Zr2IrPtGeSb (Pmm2) | DFT-r2SCAN | magnetic moment per formula unit 0.00 μB
Mn13Pd7Zn (C2) | DFT-r2SCAN | magnetic moment 0.00 μB per formula unit
LaAgSi (I41md) | DFT-PBEsol | magnetic moment 0.00 μB/formula unit
Al2SnS4 (P4/n) | r²SCAN+rVV10 | total spin moment per formula unit 0.00 μB
CoNi7Si2 (I4/mmm) | DFT (LDA) (remark: not the ground state) | total magnetic moment 2.94 μB per formula unit
Ba2Si5N8 (Pmn2_1) | DFT-r2SCAN | net magnetic moment 0.00 μB/formula unit
Na2H(OH) (Cm) | DFT-PBEsol | total magnetic moment 0.00 μB per formula unit
Hf2Al3C4 (P6_3/mmc) | DFT-r2SCAN | total magnetic moment 0.00 μB per formula unit